We ran r2SCAN+rVV10 on Cu2SnSeS2 (space group Cmc21) and found that its net magnetic moment is 0.00 μB/formula unit.